In4S3 (space group #58), at T = 300 K; r²SCAN+rVV10; κ_lat (a axis): 0.67 W/(m·K); b-axis lattice thermal conductivity: 0.60 W/(m·K); c-axis lattice thermal conductivity: 1.3 W/(m·K)
2H-AgFeO2 (space group P63/mmc), at 600 K; r²SCAN+U; κ_L: 8.9 W/(m·K); lattice thermal conductivity κ_pure of isotopically pure material: 9.0 W/(m·K); lattice thermal conductivity at a grain size of 100 nm: 6.7 W/(m·K); phonon thermal diffusivity D_ph: 2.9 mm²/s; volumetric heat capacity at constant volume: 3.13 MJ/(m³ K); heat-capacity-weighted anharmonic linewidth-to-frequency ratio in percent: 4.3
α-zinc metaphosphate (space group #15), at T = 300 K; r2SCAN; κ_lat (a axis): 2.8 W/(m·K); b-axis lattice thermal conductivity: 2.5 W/(m·K); c-axis lattice thermal conductivity: 7.8 W/(m·K)
magnesium iodate (Mg(IO3)2) (space group #4), at T = 600 K; r2SCAN; κ_lat (a axis): 1.7 W/(m·K); b-axis lattice thermal conductivity: 0.95 W/(m·K); c-axis lattice thermal conductivity: 1.6 W/(m·K)
RhAuS2 (space group #166), at T = 300 K; r2SCAN; κ_L: 28 W/(m·K); lattice thermal conductivity κ_pure of isotopically pure material: 29 W/(m·K); lattice thermal conductivity at a grain size of 100 nm: 13 W/(m·K); phonon thermal diffusivity D_ph: 15 mm²/s; volumetric heat capacity at constant volume: 1.91 MJ/(m³ K); heat-capacity-weighted anharmonic linewidth-to-frequency ratio in percent: 0.61
Er2BaSe4 (space group #62), at T = 300 K; r²SCAN+rVV10; κ_lat (a axis): 1.8 W/(m·K); b-axis lattice thermal conductivity: 3.9 W/(m·K); c-axis lattice thermal conductivity: 1.9 W/(m·K)
Sr2AgBiO6 (space group P21/c), at 600 K; r2SCAN; κ_lat (a axis): 2.7 W/(m·K); b-axis lattice thermal conductivity: 2.5 W/(m·K); c-axis lattice thermal conductivity: 2.0 W/(m·K)
hexagonal calcium monoaluminate, at T = 600 K; r2SCAN; κ_lat (a axis): 1.9 W/(m·K); b-axis lattice thermal conductivity: 1.9 W/(m·K); c-axis lattice thermal conductivity: 1.9 W/(m·K)